Ag2PbThBr8 [P-1, no. 2]
functional: r2SCAN+rVV10
4d-projected electron count per Ag site in the occupied bands: 9.9
mean energy of the filled silver 4d states measured from the valence band edge: -2.27 eV
6s-projected electron count per Pb site in the occupied bands: 2.0
mean energy of the filled lead 6s states measured from the valence band edge: -7.02 eV
6p-projected electron count per Pb site in the occupied bands: 1.3
6d-projected electron count per Th site in the occupied bands: 2.1

LuNbB4 [P6/mmm, no. 191]
functional: r2SCAN
2p-projected electron count per B site in the occupied bands: 2.4
EF-referenced center of mass of the occupied B 2p partial DOS: -5.01 eV

Cs2LiCeI6 [Fm-3m, no. 225]
functional: r2SCAN+U
5p-projected electron count per Cs site in the occupied bands: 6.0
mean energy of the filled cesium 5p states measured from the valence band edge: -8.00 eV
5d-projected electron count per Ce site in the occupied bands: 1.8
4f-projected electron count per Ce site in the occupied bands: 1.2
mean energy of the filled cerium 4f states measured from the valence band edge: -0.10 eV
5p-projected electron count per I site in the occupied bands: 5.5

CuZn2GeSe4 [I-42m, no. 121]
functional: r2SCAN
4p-projected electron count per Ge site in the occupied bands: 2.0
4p-projected electron count per Se site in the occupied bands: 4.8
EF-referenced center of mass of the occupied Se 4p partial DOS: -4.01 eV

Pr2Ta3O8Se2 [Pnnm]
functional: r2SCAN
4p-projected electron count per Se site in the occupied bands: 4.6
mean energy of the filled selenium 4p states measured from the valence band edge: -2.82 eV

CaYAgGe [F-43m, no. 216]
functional: r2SCAN
4p-projected electron count per Ge site in the occupied bands: 3.6
EF-referenced center of mass of the occupied Ge 4p partial DOS: -2.41 eV

orthorhombic Mo9Se11
functional: r2SCAN
4d-projected electron count per Mo site in the occupied bands: 5.1
EF-referenced center of mass of the occupied Mo 4d partial DOS: -2.35 eV
4p-projected electron count per Se site in the occupied bands: 4.3
EF-referenced center of mass of the occupied Se 4p partial DOS: -3.05 eV

SrAuZn2Al [Imm2, no. 44]
functional: r2SCAN
5d-projected electron count per Au site in the occupied bands: 9.7
EF-referenced center of mass of the occupied Au 5d partial DOS: -5.08 eV
3d-projected electron count per Zn site in the occupied bands: 10
EF-referenced center of mass of the occupied Zn 3d partial DOS: -7.43 eV
3p-projected electron count per Al site in the occupied bands: 3.1
EF-referenced center of mass of the occupied Al 3p partial DOS: -2.70 eV